With BEEF-vdW, we obtain for MnBeSe2 [I-42d, tetragonal] (remark: not the ground state) a unit cell volume (Z = 4) of 344.2 Å³.

Calculations on Cu3Au-type Pt3In with PET-MAD-S 1.6 (machine-learned potential) yield a unit cell volume of 64.74 Å³ and a number of formula units Z of 1.

Calculations on TaIr2 [Fd-3m, cubic] with mBEEF yield a unit cell volume (24 atoms) of 366.4 Å³.

With r2SCAN, we obtain for rutile-type rhodium dioxide a unit cell volume (Z = 2) of 62.28 Å³.

With PBEsol, we obtain for K2Fe2AlGaH12 [C2, monoclinic] a unit cell volume of 369.7 Å³ and a number of formula units Z of 2.

Calculations on tungsten phosphide [P-6m2, hexagonal] with PBE yield a unit cell volume (2 atoms) of 29.31 Å³ and a volume per atom of 14.66 Å³.

With AM05, we obtain for Nb6BiSb [Pm-3, cubic] a unit cell volume (8 atoms) of 145.8 Å³.

Calculations on Cs7Sr17I39 [P1, triclinic] with r2SCAN+rVV10 yield a unit cell volume (63 atoms) of 2638 Å³ and a volume per atom of 41.87 Å³.

With r2SCAN+rVV10, we obtain for Mg3ONBr [R3m] a unit cell volume (hexagonal axes) of 252.2 Å³ and a number of formula units Z of 3.

Calculations on α-thorium silicate with HSE06 yield a unit cell volume of 321.8 Å³ and a number of atoms in the cell of 24.

With LDA, we obtain for NaBiO2 [R-3m] a unit cell volume (hexagonal axes) of 175.2 Å³ and a number of formula units Z of 3.

Calculations on hR24-tungsten triboride with rSCAN yield a unit cell volume (hexagonal axes) of 219.5 Å³ and a number of formula units Z of 6.

Calculations on magnesium titanate [P4mm, tetragonal] with r2SCAN+D3(BJ) yield a unit cell volume (5 atoms) of 61.01 Å³.

Calculations on NaLi2F3 [I4/mmm, tetragonal] with PBE yield a unit cell volume of 122.2 Å³ and a number of atoms in the cell of 12.

With rev-vdW-DF2, we obtain for antiperovskite Sc3InN [Pm-3m] a unit cell volume of 87.93 Å³, a number of formula units Z of 1 and a volume per atom of 17.59 Å³.

With GFN1-xTB (tight binding), we obtain for Al3Ga2P5 [I-4m2] a unit cell volume of 436.2 Å³ and a number of formula units Z of 2.

With PET-OMat-S (machine-learned potential), we obtain for TaWN2 [P-6] a unit cell volume of 134.9 Å³ and a number of formula units Z of 3.

Calculations on KY2NiO5 [Immm] with r2SCAN+U yield a unit cell volume of 236.0 Å³, a number of formula units Z of 2 and a volume per atom of 13.11 Å³.

Calculations on HfCu2Si2 [P-3m1, trigonal] with r2SCAN yield a unit cell volume (Z = 1) of 79.30 Å³ and a volume per atom of 15.86 Å³.

With PET-OMat-S (machine-learned potential), we obtain for orthorhombic CrVO4 [Cmcm] a unit cell volume of 294.1 Å³, a number of formula units Z of 4 and a volume per atom of 12.25 Å³.

With PBEsol, we obtain for rutile TiO2 [P42/mnm] a unit cell volume (6 atoms) of 61.95 Å³.

With MACE-MPA-0 (machine-learned potential), we obtain for Ge5Sn3 [R3m] a unit cell volume (hexagonal axes) of 658.9 Å³, a number of formula units Z of 3 and a volume per atom of 27.45 Å³.

With MACE-MPA-0 (machine-learned potential), we obtain for Co4Ni [C2/m, monoclinic] a unit cell volume (Z = 2) of 109.3 Å³.

Calculations on LaGeN2F [Cmcm] with PBEsol yield a unit cell volume (Z = 4) of 305.8 Å³.

Calculations on Zr4CSb4 [I4/mmm, tetragonal] with LDA yield a unit cell volume (18 atoms) of 526.3 Å³ and a volume per atom of 29.24 Å³.

With PBE, we obtain for TaNbO5 [I4mm, tetragonal] a unit cell volume (Z = 2) of 266.7 Å³.

With PBEsol, we obtain for lead zirconate [P4mm, tetragonal] a unit cell volume of 71.65 Å³, a number of atoms in the cell of 5 and a volume per atom of 14.33 Å³.

With r2SCAN, we obtain for ZnGa2TiN4 [P-42m, tetragonal] a unit cell volume of 93.12 Å³ and a number of formula units Z of 1.

With rVV10, we obtain for GeSbTe3 [R3m, rhombohedral] a unit cell volume (hexagonal axes, Z = 3) of 477.1 Å³.

Calculations on TcO(SO4) [C2/c, monoclinic] with r2SCAN yield a unit cell volume (28 atoms) of 337.4 Å³.

With vdW-DF2, we obtain for antimony telluride [R-3m, rhombohedral] a unit cell volume (hexagonal axes, 15 atoms) of 583.7 Å³.

Calculations on Ca2PtAu [P21/m, monoclinic] with r2SCAN yield a unit cell volume of 191.1 Å³ and a number of formula units Z of 2.